Simulation summary

crystal & space group & theory & remark & result \\
\hline
BaCoWSnO6 & F-43m & SevenNet-l3i5 (machine-learned potential) & - & cell volume V (40 atoms) 540.7 Å³ \\
CsKCdI4 & P21/m & r²SCAN+rVV10 & - & cell volume V (Z = 2) 632.2 Å³ \\
Y5AsSe4 & Immm & r²SCAN+rVV10 & - & cell volume V 476.2 Å³; number of formula units Z 2 \\
Zn2SnTe4 & I-42m & PBE0 & - & cell volume V (Z = 2) 455.7 Å³ \\
double perovskite La2NiTiO6 & - & r²SCAN+U & - & cell volume V 243.6 Å³; number of formula units Z 2; volume per atom 12.18 Å³ \\
Ti5Sn2N4 & P-6m2 & r2SCAN & - & cell volume V 138.3 Å³; number of formula units Z 1 \\
HgF (mercurous fluoride) & I4/mmm & r²SCAN+D3(BJ) & - & cell volume V (8 atoms) 144.5 Å³; volume per atom 18.06 Å³ \\
Ca2ZnO3 & Immm & PBEsol & - & cell volume V 146.4 Å³; number of atoms in the cell 12; volume per atom 12.20 Å³ \\
Y2BiTe & R-3m & PBEsol & - & cell volume V (hexagonal axes, Z = 3) 351.1 Å³ \\
HfZrTiSe6 & P312 & r²SCAN+D3(BJ) & - & cell volume V (Z = 1) 218.2 Å³; volume per atom 24.24 Å³ \\
RbMg4Sb3 & R-3m & PET-MAD-S 1.6+D3(BJ) (machine-learned potential) & - & cell volume V (hexagonal axes) 733.5 Å³; number of atoms in the cell 24; volume per atom 30.56 Å³ \\
Si(SO4)2 & Pnnm & HSE06 & - & cell volume V 237.2 Å³; number of formula units Z 2 \\
rhombohedral titanium trifluoride & - & vdW-DF-cx & - & cell volume V (hexagonal axes, 24 atoms) 359.5 Å³ \\
Pu5Ir3 & I4/mcm & r2SCAN & - & cell volume V 717.4 Å³; number of formula units Z 4 \\
ordered Ge0.5Si0.5O2 & I-4 & rigid-ion Morse (force field) & doubtful & cell volume V 226.4 Å³; number of atoms in the cell 12; volume per atom 18.86 Å³ \\
BaCuTeF & P4/nmm & PET-MAD-S 1.6+D3(BJ) (machine-learned potential) & - & cell volume V (Z = 2) 179.1 Å³ \\